Calculated properties

According to r2SCAN meta-GGA, orthorhombic ZrNiSi (space group Pnma, no. 62) has a ΔHf of -0.94 eV atom⁻¹.
According to r2SCAN+rVV10, orthorhombic Tl₄TeSe₂ (space group Cmcm, no. 63) has a ΔHf of -0.34 eV atom⁻¹.
At the mBEEF level, trigonal BaLaPd₂As₂ (space group P-3m1, no. 164) (remark: doubtful: it includes the strain energy of another functional's geometry) shows a ΔHf of -1.28 eV atom⁻¹.
According to r2SCAN meta-GGA, tetragonal ZnGa₄Al₁₅ (space group P4/mmm, no. 123) has a ΔHf of 0.05 eV atom⁻¹.
According to rev-vdW-DF2, WVS2Te2 (space group P-6m2) (spins ferromagnetic) has a ΔHf of -0.49 eV atom⁻¹.
At the r2SCAN meta-GGA level, rhombohedral SrCa₃Ag₆In₂ (space group R3m, no. 160) shows a ΔHf of -0.33 eV atom⁻¹.
Measurements on NiO (Fm-3m) find a formation enthalpy of -244.5 kJ/mol (298 K). According to HSEsol, rock-salt NiO has a ΔHf of -1.48 eV atom⁻¹.
According to r2SCAN meta-GGA, Fe2Mo3O8 (space group P63mc) has a ΔHf of -1.89 eV atom⁻¹.